Calculated properties

| formula | symmetry | theory | calculated band gap [eV] |
|---|---|---|---|
| Fe₂S₂Tl | No. 139 | HSE06 hybrid DFT | 0.00 |